Computed values

Crystal	Space group	Method	Result
EuZnAsH	P3m1	DFT-r2SCAN	basal-plane hole effective mass 0.74 mₑ; m*_h,∥c 1.9 mₑ
NiPtO3	R-3	r²SCAN+U	basal-plane hole effective mass 8.7 mₑ; m*_h,∥c 13 mₑ
NaCd2Zn2P3	R-3m	DFT-r2SCAN	basal-plane hole effective mass 0.41 mₑ; m*_h,∥c 35 mₑ
C16H12BClN2	P21	r²SCAN+rVV10	hole effective mass along a 1.2 mₑ
Rb4Au2AsP	Amm2	r²SCAN+rVV10	hole effective mass along the b axis 1.7 mₑ; m*_h,∥c 1.8 mₑ; hole effective mass along a 2.7 mₑ
RbTlCeF6	P42nm	DFT-r2SCAN	basal-plane hole effective mass 11 mₑ
BeSO4·4H2O	I-4c2	r²SCAN+rVV10	basal-plane hole effective mass 5.5 mₑ; m*_h,∥c 8.9 mₑ
SrIn2N2	P63/mmc	DFT-r2SCAN	basal-plane hole effective mass 2.5 mₑ; m*_h,∥c 0.14 mₑ